Computed values

## cubic Hf<sub>2</sub>MnRh [No. 225]
r²SCAN results
formation energy relative to the convex hull: 64 meV per atom
cohesive energy (E<sub>coh</sub>): 5.83 eV/atom
electronic density of states at the Fermi level N(E<sub>F</sub>): 0.25 per eV per atom
Sommerfeld parameter γ from the bare DOS at E<sub>F</sub>: 2.36 mJ/(mol K²)
mass per unit volume: 13.07 g/cm^3
E<sub>form</sub> (SOC): -0.496 eV/atom